Simulation summary

Task: estimate the HSE06 hybrid DFT result for Pb4BiSbBr2 in P2/m.
Answer: computed band gap 0.00 eV

Q: What does r2SCAN meta-GGA give for ZrZnGa2 in P4/mmm?
A: The volume is 16.5 Å³/atom.

Q: What does r2SCAN+rVV10 give for the (01-11) face of La2TeS2 in P-3m1 (outermost layer S, subsurface La)?
A: The outer atoms move out from slab middle (S) is 0.04 Å.

Q: What does r2SCAN meta-GGA give for ScZrTa2C4 in I4/mmm?
A: The states at the Fermi level per eV per atom of its element (Sc 3d) is 0.10, the states at the Fermi level per eV per atom of its element (Zr 4d) is 0.16, the states at the Fermi level per eV per atom of its element (Ta 5d) is 0.27 and the states at the Fermi level per eV per atom of its element (C 2p) is 0.15.

Task: estimate the r2SCAN meta-GGA result for In3WN5 in P21.
Answer: volume 16.4 Å³/atom

Q: What does r2SCAN meta-GGA give for Nb4AuB2S in P-6m2?
A: The permittivity at 633 nm (ε1) is -1.1 and the permittivity at 633 nm (ε2) is 14.

Task: estimate the rMS-RPBEl result for Tl2AlGaS4 in I-42m.
Answer: volume 26.4 Å³/atom

Task: estimate the r2SCAN+U result for MgNi2F6 in P-31m (temp. 600 K).
Answer: frequency below which heat is carried in 100 nm grains (50%) 114 cm-1 and frequency below which heat is carried in 100 nm grains (90%) 298 cm-1

Task: estimate the mBEEF result for NiAu3 in P4/mmm (-3% biaxial strain in the (001) plane).
Answer: density of states within about 0.2 eV of the Fermi level 0.636 states/eV per atom and mean Fermi velocity 4.909 10⁵ m/s

Task: estimate the r2SCAN meta-GGA result for Ca2Pd5Zn2In in P4/mbm.
Answer: states at the Fermi level per eV per atom of its element (Ca 3d) 0.20, states at the Fermi level per eV per atom of its element (Pd 4d) 0.16, states at the Fermi level per eV per atom of its element (Zn 3d) 0.006, states at the Fermi level per eV per atom of its element (In 5s) 0.074 and states at the Fermi level per eV per atom of its element (In 5p) 0.64

Q: What does HSE06 hybrid DFT give for a free-standing 2D crystal of ordered InTe0.5S0.5 (remark: doubtful)?
A: The electron affinity is 4.51 eV.

Q: What does DFT (PBEsol) give for Ca6Mg2CuAg3 in I4mm?
A: The density of states within about 0.4 eV of the Fermi level is 0.725 states/eV per atom, the highest zone-centre vibration of the computed cell is 204.0 cm⁻¹ and the energy of mixing from Ca3MgAg2 and Ca3MgCu2 in the P4/mmm structure is 4.370 meV/atom.

Q: What does r2SCAN meta-GGA give for the SiGe(110)/NbB interface?
A: The interface energy is 1.39 J/m².

Task: estimate the r2SCAN+rVV10 result for Mg3In2Se6 in R3 (temp. 300 K).
Answer: lattice thermal conductivity (a) 3.2 W/(m K), lattice thermal conductivity (b) 3.2 W/(m K) and lattice thermal conductivity (c) 3.9 W/(m K)

Task: estimate the r2SCAN+rVV10 result for CuHg2AlTe4 in Pmn21 (at 300 K).
Answer: frequency below which heat is carried (50%) 20 cm-1 and frequency below which heat is carried (90%) 72 cm-1

Q: What does r2SCAN+rVV10 with HSE06 band edges give for a hexagonal Pd2Si(11-21) contact on trigonal La2O3(01-11) (remark: this method failed a lab check: a barrier's change between two metals on one substrate)?
A: The electron barrier is 2.48 eV and the hole barrier is 2.80 eV.